Crystal & Symmetry & System & Theory & Remark & Result \\
\hline
zincite (zinc oxide) & - & aluminum-vacancy pair (Al$_{Zn}$–V$_{Zn}$) & PBE0 & - & association energy ((Al$_{Zn}$-V$_{Zn}$)$^{+}$ formed from Al$_{Zn}^{+}$ + V$_{Zn}^{0}$, positive means attraction) 0.46 eV; association energy ((Al$_{Zn}$-V$_{Zn}$)$^{0}$ formed from Al$_{Zn}^{+}$ + V$_{Zn}^{-}$, positive means attraction) 0.81 eV; association energy ((Al$_{Zn}$-V$_{Zn}$)$^{-}$ formed from Al$_{Zn}^{+}$ + V$_{Zn}^{2-}$, positive means attraction) 1.14 eV \\
alpha-alumina & - & carbon-gallium pair (C$_{Al}$–Ga$_{Al}$) & PBE0 & C_Al–Ga_Al(-4) has rearranged away from the named sites; the host may rearrange around C_Al–Ga_Al(-4); C_Al–Ga_Al(-4) may not be converged; the host may rearrange around C_Al(-3) & association energy ((C$_{Al}$-Ga$_{Al}$)$^{4-}$ formed from C$_{Al}^{3-}$ + Ga$_{Al}^{-}$, positive means attraction) 2.31 eV \\
monoclinic gallium oxide & - & sulfur-hydrogen pair (S$_{O}$–H$_{i}$) & r2SCAN & - & association energy ((S$_{O}$-H$_{i}$)$^{3+}$ formed from S$_{O}^{2+}$ + H$_{i}^{+}$, positive means attraction) -0.52 eV; association energy ((S$_{O}$-H$_{i}$)$^{+}$ formed from S$_{O}^{0}$ + H$_{i}^{+}$, positive means attraction) 0.00 eV \\
rutile tin dioxide & P4$_{2}$/mnm, No. 136 & gallium-zinc pair (Ga$_{Sn}$–Zn$_{Sn}$) & PBE0 & the host may rearrange around Ga_Sn–Zn_Sn(-1) & association energy ((Ga$_{Sn}$-Zn$_{Sn}$)$^{-}$ formed from Ga$_{Sn}^{-}$ + Zn$_{Sn}^{0}$, positive means attraction) 0.80 eV \\